DFT results

## Pb4MgSe5 [R-3m, #166]
r2SCAN+rVV10 results
E_hull: 32 meV/atom
cohesive energy per atom: 3.57 eV/atom
density: 7.61 g cm⁻³
E_form (SOC): -0.713 eV/atom

## CeNiV2O8 [P-3m1, #164]
r2SCAN+U results
E_hull: 117 meV/atom
density: 4.27 g cm⁻³

## BaYS2F [P4/mmm, #123]
r2SCAN+rVV10 results
E_hull: 48 meV/atom
cohesive energy per atom: 5.72 eV/atom
density: 4.18 g cm⁻³

## La3Mo2O10 [P1]
r2SCAN+U results
E_hull: 47 meV/atom
density: 5.93 g cm⁻³

## CuPdF6 [P-1, #2]
r2SCAN results
E_hull: 0.0 meV/atom
cohesive energy per atom: 3.27 eV/atom
density: 4.95 g cm⁻³

## BaCeCuTeS2 [Cmcm]
r2SCAN+rVV10 results
E_hull: 54 meV/atom
cohesive energy per atom: 4.99 eV/atom
density: 5.13 g cm⁻³
E_form (SOC): -1.755 eV/atom

## K3MgCl5 [I4/mcm, #140]
r2SCAN+rVV10 results
E_hull: 39 meV/atom
cohesive energy per atom: 3.49 eV/atom
density: 2.17 g cm⁻³

## NiTiVS4 [Cm, #8]
r2SCAN results
E_hull: 5 meV/atom
cohesive energy per atom: 4.88 eV/atom
density: 4.15 g cm⁻³